First-principles data

cubic Ba₂MnTeO₆ [Fm3̄m], 300 K by r²SCAN+U -> phonon frequency at 50% of cumulative κ_lat (grain size 100 nm) 87 1/cm, phonon frequency at 90% of cumulative κ_lat (grain size 100 nm) 222 1/cm
monoclinic MnTeS₂ [P2/m] by r²SCAN+rVV10 -> V_zz(Te) -58.2 ×10²¹ V/m², tellurium electric field gradient (EFG) asymmetry parameter 0.25
tetragonal Cu₂As (copper arsenide) [P4/nmm] by DFT-r2SCAN -> reflectivity (450 nm) 54 %, reflectivity (550 nm) 27 %, reflectivity (633 nm) 50 %, reflectivity (650 nm) 55 %
tetragonal Mg-Ru-Sn compound MgRuSn [I4mm] by DFT-r2SCAN -> maximum ρλ over the transport axes 177 ×10⁻¹⁶ Ω m²
triclinic CuMnO₃ (copper manganese oxide) [P1̄] by PBEsol+U -> total (electronic + ionic) dielectric constant 15.8
Cs5LiBi2 [P63/mmc] by r²SCAN+rVV10 -> formation energy from the elements -0.53 eV/atom
tetragonal ScNi₂Si₃ (scandium nickel silicide) [I4/mmm] by DFT-r2SCAN -> mean on-site interatomic force constant (IFC) for Sc 102 N/m, mean on-site interatomic force constant (IFC) for Ni 193 N/m, mean on-site interatomic force constant (IFC) for Si 182 N/m
MgRh3Zn2O8 [R-3m], neutral O vacancy (next to 3 Rh and 1 Zn), 28-atom cell by DFT-PBEsol -> electronic density of states near the Fermi level (within about 0.4 eV) 0.453 states/eV per atom